DFT results

At the DFT (PBE) level, Ta2NbSi6 (space group C222) shows a conventional cell volume (18 atoms) of 264.2 Å³ and a volume per atom of 14.68 Å³.
At the r2SCAN meta-GGA level, Bi3RhZrIr3O14 (space group C2/m) shows a conventional cell volume (Z = 2) of 533.3 Å³ and a volume per atom of 12.12 Å³.